Simulation summary

According to LC-ωPBE, cubic H6 Ir1 Na1 Pb1 [F$\bar{4}$3m] has a lowest Γ-point phonon frequency excluding acoustic modes (imaginary reported as negative) of 64.51 cm-1. According to PBEsol, Ga2S3 [I41md] has a lowest Γ-point phonon frequency excluding acoustic modes (imaginary reported as negative) of 68.39 cm-1. According to PBEsol, trigonal Ba1 Si1 Sn1 Sr1 Zn2 [P3m1] has a lowest Γ-point phonon frequency excluding acoustic modes (imaginary reported as negative) of 59.39 cm-1, a 300 K lattice-scattering resistivity in the basal plane of 49.04 μΩ cm, a phonon-limited resistivity along the c axis at 300 K of 393.4 μΩ cm, an electron-phonon coupling constant λ of 0.275 and an average distance an electron travels between collisions at 300 K of 7.447 nm. According to r²SCAN, triclinic Ga1 P1 S1 Se3 [P1] (biaxially strained by +0.5% in the (001) plane) has a lowest Γ-point phonon frequency excluding acoustic modes (imaginary reported as negative) of 60.07 cm-1, a mean high-frequency relative permittivity of 6.028 and a direction-averaged n(0) of 2.455.